First-principles data

FeI2 in C2/m, monoclinic by r2SCAN+U -> magnetic moment 0.00 μB/formula unit
ScZrN2 in P4/mmm by PBEsol -> magnetic moment 0.00 μB/formula unit
La27MnIr17 in P1, triclinic by r2SCAN (remark: the magnetic order is undecided) -> magnetic moment 1.97 μB/formula unit
Co3Sn2S2 in R-3m by r2SCAN -> magnetic moment 1.00 μB/formula unit